Computed values

CaICl in C2/m by HSE → calculated energy band gap 5.3 eV
Cu(OH)F in P2₁/c, T = 300 K by r2SCAN+rVV10 → frequency at 50% cumulative lattice thermal conductivity for 100 nm grains 70 cm^-1, frequency at 90% cumulative lattice thermal conductivity for 100 nm grains 158 cm^-1
amorphous Zr₀.₅₈La₀.₂₅Hf₀.₁₇O₁.₈₈ by r2SCAN+rVV10 (remark: a learned potential made the glass) → mass per unit volume 6.247 g cm⁻³, elastic modulus (E) 111.269 GPa, mean coordination of the cations 6.454, average bond distance 2.220 Å, energy of formation ΔEf -3.702 eV/atom
CuAu₂TaTe₄ in P4̄2m, temperature: 300 by r²SCAN → κL,c(300 K) from DFT (r2SCAN) + phonon BTE 2.34 W m⁻¹ K⁻¹
CdBiS₂Cl(110) surface in C2/m, 11.3 Å thick by MS-PBEl → surface ionization energy 6.1 eV
KZnInP₂ in C2/m by r2SCAN+rVV10 shifted to the HSE06 gap → long-wavelength limit of the optical refractive index n∞ 2.81, ε_inf 7.88, real part of the complex refractive index at 589 nm 3.24, Δn (long-wavelength limit) 0.267, birefringence value (Δn) at λ = 589 nm 0.425, energy at which direct absorption first reaches 1 per micrometre 1.77 eV
ZnBeSe₂ in Pmn2₁, T = 300 K by r²SCAN → cutoff frequency for 50% of the phonon heat transport 51 cm^-1, cutoff frequency for 90% of the phonon heat transport 133 cm^-1
HfMn₃B₂ in P6/mmm by r²SCAN → absorption cross section per unit volume of a small sphere in water from 400 to 700 nm 14 μm²/μm³, absorption cross section per unit volume of a small sphere in water from 700 to 1350 nm 5.4 μm²/μm³